DFT results

1. tetragonal InGaP2(100) [zincblende (110)]/tetragonal Si3Ge(112) [diamond structure (110)], fit 2: r2SCAN+rVV10 with dielectric-dependent hybrid r2SCAN band edges (remark: not checked against measurements) valence offset (film less substrate) -0.52 eV, conduction offset (film less substrate) 0.57 eV
2. hexagonal Sr3MnN3 (#176), collinear AFM, moments changing sign from one (0001) plane to the next: GGA-PBEsol density of states within about 0.4 eV of the Fermi level 0.469 states/eV per atom, largest spin moment on one atom 0.989 μB, energy relative to the ferromagnetic start -3.43 meV per Mn atom
3. tetragonal HfZr2TiSi4O16 (#115): r²SCAN computed band gap 2.88 eV
4. molybdenite (MoS2) (#194), (P(S)–Re(Mo)) defect complex: HSE (remark: the donor level of Re_Mo is probably too deep) binding energy (positive if they attract) (Fermi level at the valence band's top) 0.71 eV, binding energy (positive if they attract) (Fermi level at mid-gap) 0.71 eV, binding energy (positive if they attract) (between neutral defects) 1.72 eV
5. rhombohedral Ca2Au5Zn12 (#166): r²SCAN resistivity times mean free path along worst axis 18.7 ×10⁻¹⁶ Ω m²
6. hexagonal Ca3Sn2S7 (#173), temperature: 600 K: r2SCAN+rVV10 lattice thermal conductivity 1.5 W/(m K), isotopically pure lattice thermal conductivity 1.5 W/(m K), lattice thermal conductivity in 100 nm grains 1.2 W/(m K), lattice thermal diffusivity 0.96 mm²/s, isochoric heat capacity 1.57 MJ/(m³ K), heat capacity weighted anharmonic linewidth percent of frequency 4.8
7. ZrFe6Ge6 (P6/mmm), (0001) surface: r²SCAN surface energy 1.37 J/m²
8. tetragonal BaLaRh2N2 (#115): r²SCAN quadrupole coupling size (La) 25.5 MHz, highest NQR line (La) 5.47 MHz, field gradient Vzz (Rh) -14.2 ×10²¹ V/m², field gradient's asymmetry (Rh) 0.00, field gradient Vzz (N) -3.08 ×10²¹ V/m², field gradient's asymmetry (N) 0.22